Simulation summary

Dy$_2$Pd$_3$Ga$_5$ [#72] was studied in r2SCAN, where its mean linear thermal expansion coefficient at 300 K within the full quasi-harmonic approximation (r2SCAN) equals 13.2 ppm/°C and its percentage of the positive CTE contribution offset by negative-Grüneisen modes at 300 K (r2SCAN) equals 0.0 %.

LuCrB$_4$ [#55] was studied in r2SCAN, where its mean linear thermal expansion coefficient at 300 K within the full quasi-harmonic approximation (r2SCAN) equals 6.0 ppm/°C and its percentage of the positive CTE contribution offset by negative-Grüneisen modes at 300 K (r2SCAN) equals 0.0 %.

Within r2SCAN, wurtzite MgS [#186] is found to have a mean linear thermal expansion coefficient at 300 K within the full quasi-harmonic approximation (r2SCAN) of 5.5 ppm/°C and a percentage of the positive CTE contribution offset by negative-Grüneisen modes at 300 K (r2SCAN) of 35 %. Experimentally, MgS (cubic, Fm-3m) has a linear thermal expansion coefficient of 14.6 10⁻⁶/K.

LaBN$_2$ [#166] was studied in r2SCAN, fully quasi-harmonic, where its mean linear thermal expansion coefficient at 300 K within the full quasi-harmonic approximation (r2SCAN) equals 5.3 ppm/°C.

Within r2SCAN, ErMgGa [#189] is found to have a mean linear thermal expansion coefficient at 300 K within the full quasi-harmonic approximation (r2SCAN) of 13.8 ppm/°C, a percentage of the positive CTE contribution offset by negative-Grüneisen modes at 300 K (r2SCAN) of 0.0 % and an adiabatic temperature change with pressure dT_ad/dP (300 K, r2SCAN) of 6.5 K/GPa.

rock-salt LaS [Fm-3m] was studied in r2SCAN+rVV10, where its mean linear thermal expansion coefficient at 300 K within the full quasi-harmonic approximation (r2SCAN) equals 9.7 ppm/°C and its proportion of the expansion from positive-γ modes canceled by negative-γ modes at 300 K in r²SCAN equals 1 %. Experiment gives it a linear thermal expansion coefficient of 11.6 10⁻⁶/K (cubic).

Na$_2$ZnSiSe$_4$ [#121] was studied in r2SCAN+rVV10, fully quasi-harmonic, where its mean linear thermal expansion coefficient at 300 K within the full quasi-harmonic approximation (r2SCAN) equals 36.7 ppm/°C.

Within r2SCAN+rVV10, Ruddlesden-Popper K$_3$Zn$_2$F$_7$ is found to have a mean linear thermal expansion coefficient at 300 K within the full quasi-harmonic approximation (r2SCAN) of 20.3 ppm/°C and a percentage of the positive CTE contribution offset by negative-Grüneisen modes at 300 K (r2SCAN) of 2 %.

BaTaNbO$_6$ [#26] was studied in r2SCAN, where its mean linear thermal expansion coefficient at 300 K within the full quasi-harmonic approximation (r2SCAN) equals 7.2 ppm/°C and its proportion of the expansion from positive-γ modes canceled by negative-γ modes at 300 K in r²SCAN equals 0.0 %.

Within r2SCAN, Y$_2$Co$_3$Al$_9$ [#63] is found to have a mean linear thermal expansion coefficient at 300 K within the full quasi-harmonic approximation (r2SCAN) of 10.4 ppm/°C and a percentage of the positive CTE contribution offset by negative-Grüneisen modes at 300 K (r2SCAN) of 0.0 %.

LiRh2P [Fm-3m] was studied in r2SCAN, where its mean linear thermal expansion coefficient at 300 K within the full quasi-harmonic approximation (r2SCAN) equals 14.9 ppm/°C and its proportion of the expansion from positive-γ modes canceled by negative-γ modes at 300 K in r²SCAN equals 0.0 %.